DFT results

compound & space group & functional & result \\
\hline
Li$_{4}$Ag$_{4}$In & P$\bar{3}$m1 & r2SCAN & unit cell volume (Z = 1) 146.9 Å³ \\
Ti$_{5}$Si$_{2}$P & I4/mcm & r2SCAN & volume of the unit cell (Z = 4) 478.1 Å³ \\
CsSnF$_{2}$Br & Cm & PBEsol & volume of the conventional unit cell 297.1 Å³; number of atoms in the cell 10 \\
Ga4AsBi3 & I-42m & PBEsol & unit cell volume (Z = 2) 467.0 Å³ \\
ordered LiGaSe$_{0.5}$S$_{1.5}$ & C2 & SevenNet-l3i5+D3(BJ) (machine-learned potential) & cell volume 322.7 Å³; number of atoms in the cell 16; volume per atom 20.17 Å³ \\
stage-2 LiC$_{12}$ & - & r2SCAN+rVV10 & cell volume V 110.1 Å³; number of formula units Z 1; volume per atom 8.470 Å³ \\
Ba$_{2}$CdGa$_{2}$O$_{6}$ & C2/m & PBEsol & cell volume V (Z = 2) 348.2 Å³ \\
NaAsNI & R3m & PET-MAD-S 1.6 (machine-learned potential) & unit cell volume (hexagonal axes) 237.1 Å³; number of formula units Z 3 \\
Rb$_{2}$SeCl$_{4}$Br$_{2}$ & I4/mmm & PBEsol+D3(BJ)-ATM & unit-cell volume 490.1 Å³; number of atoms in the cell 18 \\
Rb$_{2}$BiSbO$_{4}$ & C2 & r2SCAN+SOC & volume of the conventional unit cell (16 atoms) 338.7 Å³ \\
NaLiMnI$_{3}$Br & P1 & r2SCAN+rVV10 & unit-cell volume 255.5 Å³; number of formula units Z 1 \\
Pd$_{4}$Pt$_{4}$Bi & I4/mmm & r2SCAN & conventional cell volume 288.0 Å³; number of formula units Z 2 \\
SnHg3Se4 & Pmn21 & SevenNet-0 (machine-learned potential) & cell volume V 518.3 Å³; number of atoms in the cell 16 \\
HfNbC$_{2}$ & P4/mmm & WC & volume of the unit cell (Z = 1) 46.54 Å³ \\
SrAl$_{2}$C$_{2}$ & Pnma & r2SCAN & volume of the conventional unit cell 271.8 Å³; number of formula units Z 4 \\
B6N5As & Pmm2 & MS0 & conventional cell volume (Z = 1) 83.84 Å³ \\